formula & symmetry & theory & remark & total magnetic moment [μB/formula unit] \\
\hline
Cr$_2$AsTe$_6$ & P$\bar{3}$1m & HSE06 hybrid DFT & other calculations of this phase find no net moment & 3.55 \\
NiGa$_4$ & I4/mmm & r2SCAN meta-GGA & - & 0.00 \\
VPtSSe$_3$ & P3m1 & rVV10 & another spin order may be lower & 1.22 \\
L21 Ni$_2$NbAl & - & HSE06+D3 & - & 0.00 \\